DFT results

[r2SCAN] LiSbO3 [C2/m]: unit cell volume = 232.0 Å³, number of formula units Z = 4
[PBE] CsCl-type cesium bromide: cell volume (2 atoms) = 79.45 Å³
[r2SCAN] Ca3Ti2O7 [Cmcm, no. 63]: volume of the unit cell = 570.7 Å³, number of atoms in the cell = 48
[rSCAN] indium nitride [F-43m, no. 216]: cell volume V = 124.2 Å³, number of formula units Z = 4, volume per atom = 15.52 Å³
[r2SCAN] Y5Ir13 [P-6m2, no. 187]: volume of the conventional unit cell = 317.0 Å³, number of formula units Z = 1
[PBE] HfSi3O8 [C2/m, no. 12]: unit cell volume = 218.8 Å³, number of formula units Z = 2
[MACE-MPA-0 (machine-learned potential)] CdHg2Zn2Te5 [Imm2, no. 44]: unit cell volume (20 atoms) = 677.9 Å³
[r2SCAN] Ba3CoTa2O9 [P-3m1]: unit cell volume (15 atoms) = 204.6 Å³, volume per atom = 13.64 Å³
[r²SCAN+rVV10] S [R-3]: volume of the conventional unit cell (hexagonal axes) = 415.1 Å³, number of atoms in the cell = 18
[PBEsol] ikunolite (Bi4S3) [R-3m, no. 166]: volume of the conventional unit cell (hexagonal axes) = 574.6 Å³, number of formula units Z = 3
[r2SCAN] In2Ga2AsP3 [Pm]: conventional cell volume = 188.1 Å³, number of formula units Z = 1
[r2SCAN] Fe2RhIr [P4/mmm, no. 123]: unit cell volume (4 atoms) = 53.16 Å³
[PET-MAD (a learned potential that was trained on r²SCAN), at its own relaxed structure and not DFT's] L12 TaRh3: cell volume V = 57.88 Å³, number of formula units Z = 1
[MACE-MPA-0 (machine-learned potential)] YScInN3 [P2/m, no. 10]: unit cell volume = 157.9 Å³, number of atoms in the cell = 12, volume per atom = 13.16 Å³
[GFN1-xTB (tight binding)] InAl3Ga2PAs5 [Cm, no. 8]: cell volume V (24 atoms) = 547.3 Å³
[RPBE] iridium oxide [P4_2/mnm, no. 136]: unit cell volume (Z = 2) = 66.34 Å³
[BEEF-vdW] AlGa5N3P3 [Cm, no. 8]: unit cell volume = 389.9 Å³, number of formula units Z = 2
[r²SCAN+SOC] Lu4CS2 [Cmmm]: unit cell volume = 286.3 Å³, number of formula units Z = 2
[PET-OMAD-S (machine-learned potential)] Cs2Cu2ZrTe4 [P1, no. 1]: conventional cell volume = 601.2 Å³, number of formula units Z = 2
[HSE06] Ba2SiTe4 [P2_1/m, no. 11]: cell volume = 532.6 Å³, number of atoms in the cell = 14, volume per atom = 38.04 Å³
[r2SCAN] Ra2AuTl [Pmma, no. 51]: cell volume = 320.2 Å³, number of formula units Z = 2
[r2SCAN] Cu3Ag [C2/m, no. 12]: volume of the conventional unit cell (Z = 4) = 208.0 Å³
[TM] TaAsSe [Immm, no. 71]: cell volume (Z = 4) = 222.0 Å³
[PBEsol] CsScCdBr6 [P312, no. 149]: unit-cell volume = 340.1 Å³, number of atoms in the cell = 9